| compound | space group | theory | remark | result |
|---|---|---|---|---|
| Al<sub>5</sub>Li<sub>13</sub> | P-3m1 | PET-OMAD-S (machine-learned potential) | - | conventional cell volume 295.0 Å³; number of atoms in the cell 18 |
| indium tellurate | P321 | HSE06+D3 | - | volume of the unit cell (27 atoms) 325.9 Å³ |
| BiTeZr<sub>3</sub> | P4/nmm | r2SCAN+rVV10 | - | cell volume 255.3 Å³; number of formula units Z 2 |
| AlGa<sub>3</sub>Pt<sub>2</sub>Sc<sub>2</sub> | Cm | SevenNet-0 (machine-learned potential) | - | cell volume V 277.7 Å³; number of formula units Z 2 |
| C10H14MgN4O8 | P-1 | r2SCAN+rVV10 | - | volume of the conventional unit cell (Z = 1) 333.4 Å³ |
| Ba<sub>2</sub>IrO<sub>6</sub>Sc | Fm-3m | r²SCAN | - | volume of the unit cell (40 atoms) 544.4 Å³ |
| CCr<sub>2</sub>O<sub>4</sub>Ti<sub>2</sub>Zr | Imm2 | GGA-PBEsol | doubtful | cell volume (20 atoms) 196.8 Å³; volume per atom 9.842 Å³ |
| GaPd<sub>2</sub>Pt<sub>6</sub> | Imm2 | HSE | - | cell volume V 267.8 Å³; number of formula units Z 2; volume per atom 14.88 Å³ |
| tricopper arsenide | Pmmn | r²SCAN | - | cell volume (8 atoms) 102.6 Å³ |
| AgAuCe | P-6m2 | r²SCAN | - | volume of the unit cell 70.74 Å³; number of atoms in the cell 3 |
| GeO<sub>8</sub>Si<sub>3</sub> | P3<sub>2</sub>21 | HSE | - | cell volume V 477.0 Å³; number of formula units Z 3 |
| As<sub>2</sub>Ga<sub>3</sub>P | I-4m2 | GGA-PBEsol | - | volume of the conventional unit cell (Z = 2) 261.6 Å³; volume per atom 21.80 Å³ |
| O<sub>9</sub>Pb<sub>3</sub>SnTi<sub>2</sub> | Cmmm | LDA+U | - | cell volume 375.1 Å³; number of formula units Z 2 |
| Al<sub>4</sub>O<sub>8</sub>Ti | C2/m | r2SCAN+rVV10 | - | volume of the unit cell 262.7 Å³; number of formula units Z 2 |
| KBiS2 | R-3m | HSE | - | volume of the conventional unit cell (hexagonal axes, 12 atoms) 326.0 Å³; volume per atom 27.17 Å³ |
| Li2Ti6Zn | I4/mmm | r2SCAN+rVV10 | - | volume of the unit cell (18 atoms) 308.2 Å³ |
| FePtRh | I4mm | r²SCAN | not the ground state; doubtful | unit cell volume 84.34 Å³; number of atoms in the cell 6 |
| AlBaO<sub>8</sub>Sb<sub>2</sub> | P-3m1 | MACE-MPA-0 (machine-learned potential) | - | unit cell volume (Z = 1) 208.9 Å³ |
| CsCuTe<sub>3</sub>Th | Cmcm | r2SCAN+rVV10 | - | unit cell volume 862.3 Å³; number of formula units Z 4 |
| Ga<sub>2</sub>S<sub>2</sub>Te | I4/mmm | PBE+D3(BJ) | - | cell volume (10 atoms) 195.6 Å³; volume per atom 19.56 Å³ |
| yttrium niobate | Cmmm | r²SCAN | - | volume of the unit cell (Z = 2) 159.0 Å³ |
| Cu<sub>3</sub>O<sub>16</sub>P<sub>4</sub>Sn | Pm | r²SCAN | - | unit-cell volume 298.3 Å³; number of formula units Z 1; volume per atom 12.43 Å³ |
| Ba<sub>2</sub>O<sub>9</sub>PbSn<sub>3</sub> | P4/mmm | r²SCAN | - | unit cell volume (15 atoms) 209.4 Å³ |
| AgAl<sub>2</sub>Fe | P4/mmm | r²SCAN | - | unit-cell volume 55.96 Å³; number of formula units Z 1 |
| LiNbO3-type ZnTiO3 | R3c | r²SCAN | - | cell volume V (hexagonal axes) 307.7 Å³; number of formula units Z 6 |
| AlBaSi<sub>2</sub>Zn | I-4m2 | r²SCAN | - | conventional cell volume (10 atoms) 209.4 Å³; volume per atom 20.94 Å³ |
| cubic spinel cadmium indate | - | HSE | - | cell volume V (56 atoms) 781.3 Å³; volume per atom 13.95 Å³ |
| LiMn3O6 | Cm | r2SCAN+U | - | volume of the unit cell (Z = 2) 192.8 Å³; volume per atom 9.640 Å³ |
| tungsten oxytetrachloride | I4 | rVV10 | - | unit cell volume 277.1 Å³; number of formula units Z 2 |
| Al<sub>2</sub>GaPd<sub>2</sub> | P-3m1 | r2SCAN+D3(BJ) | - | unit cell volume 78.65 Å³; number of atoms in the cell 5 |
| Sr3CaS4 | Cmmm | r²SCAN | - | unit-cell volume (16 atoms) 424.8 Å³ |
| IrNiSi | P4/nmm | PET-OMat-S (machine-learned potential) | - | volume of the conventional unit cell 75.53 Å³; number of atoms in the cell 6; volume per atom 12.59 Å³ |